Calculated properties

Ca3Zn2P4 in C2/m
functional: Boltzmann equation in r²SCAN
fractional contribution of intermode tunnelling to κph at T = 300 K from the phonon Boltzmann equation in r2SCAN: 5.00 %
mean phonon Γ/ω at 300 K (r2SCAN BTE): 1.90 %

BaSeF in C2/m
functional: Boltzmann equation in r²SCAN
fractional contribution of intermode tunnelling to κph at T = 300 K from the phonon Boltzmann equation in r2SCAN: 5.35 %
ratio of the largest to the smallest principal lattice thermal conductivity at 300 K calculated with r2SCAN: 1.62
lattice thermal conductivity along the least conductive direction at 300 K (r2SCAN): 1.60 W m-1 K-1
mean fractional phonon linewidth ⟨Γ/ω⟩ at T = 300 K from r²SCAN: 2.7 %
isotropic average of the lattice thermal conductivity tensor at 300 K (Boltzmann transport, r2SCAN meta-GGA): 2.19 W m-1 K-1

AgBaP in P63/mmc, #194
functional: Boltzmann equation in r²SCAN+rVV10
fractional contribution of intermode tunnelling to κph at T = 300 K from the phonon Boltzmann equation in r2SCAN: 2.00 %
κL anisotropy (max/min) at 300 K from the r²SCAN phonon BTE: 1.02
minimum principal component of κph(300 K) from the BTE at the r²SCAN level: 4.26 W m-1 K-1
mean phonon Γ/ω at 300 K (r2SCAN BTE): 1.30 %
average lattice thermal conductivity at 300 K (r2SCAN+rVV10): 4.3 W m-1 K-1

copper magnesium tin sulfide in P-42m, #111
functional: Boltzmann equation in r²SCAN
fractional contribution of intermode tunnelling to κph at T = 300 K from the phonon Boltzmann equation in r2SCAN: 2.45 %
κL anisotropy (max/min) at 300 K from the r²SCAN phonon BTE: 1.09
minimum principal component of κph(300 K) from the BTE at the r²SCAN level: 5.71 W m-1 K-1
mean phonon Γ/ω at 300 K (r2SCAN BTE): 3.12 %
isotropic average of the lattice thermal conductivity tensor at 300 K (Boltzmann transport, r2SCAN meta-GGA): 6.04 W m-1 K-1